First-principles data

| crystal | space group | functional | result |
|---|---|---|---|
| Ge2Si | #164 | DFT (LDA) | unit cell volume 129.6 Å³; number of formula units Z 2 |
| Pd3Cu2In | #187 | DFT (LDA) | conventional cell volume (Z = 1) 85.97 Å³ |
| orthorhombic perovskite CsSrCl3 | - | DFT-PBE | volume of the conventional unit cell (20 atoms) 723.0 Å³ |
| CaAgSb | #216 | DFT-r2SCAN | unit cell volume 314.2 Å³; number of formula units Z 4 |
| Rb2NaKH4 | Cmmm | PET-OMAD-S (machine-learned potential) | unit cell volume 357.5 Å³; number of formula units Z 2; volume per atom 22.35 Å³ |
| NbMoIrAg | #25 | DFT-PBE | cell volume V 64.47 Å³; number of atoms in the cell 4 |
| TiOSe | #59 | DFT-PBE | cell volume 114.3 Å³; number of atoms in the cell 6 |
| HfZrNbN3 | #44 | DFT-PBEsol | volume of the unit cell (Z = 2) 134.6 Å³; volume per atom 11.22 Å³ |